{"formula": "Ru₃AlCo₃", "sg": "R3m", "xc": "PBEsol+DMFT", "remark": "not the ground state", "Sommerfeld coefficient γ [mJ/(mol K²)]": 53.256}
{"formula": "Ir₃Ni", "sg": "R-3m", "xc": "PBEsol+DMFT", "Sommerfeld coefficient γ [mJ/(mol K²)]": 12.964}
{"formula": "Sr₂WTiO₆", "sg": "C2/m", "case": "-2.4% uniaxial strain along [100], other dimensions held", "xc": "PBEsol+DMFT", "Sommerfeld coefficient γ [mJ/(mol K²)]": 8.13}
{"formula": "Pd2Ni", "sg": "P-1", "xc": "PBEsol+DMFT", "Sommerfeld coefficient γ [mJ/(mol K²)]": 35.07}
{"formula": "Er₃Co₂Zn", "sg": "P4/mmm", "xc": "PBEsol+DMFT", "Sommerfeld coefficient γ [mJ/(mol K²)]": 16.230}
{"formula": "Ru₃Co₂Ag₅", "sg": "R-3m", "xc": "PBEsol+DMFT", "Sommerfeld coefficient γ [mJ/(mol K²)]": 84.92}
{"formula": "TiZn₂Al₅", "sg": "C2/m", "case": "-1% biaxial strain in the (010) plane", "xc": "PBEsol+DMFT", "Sommerfeld coefficient γ [mJ/(mol K²)]": 6.320}
{"formula": "TiMoC₂", "sg": "R3m", "xc": "PBEsol+DMFT", "Sommerfeld coefficient γ [mJ/(mol K²)]": 0.508}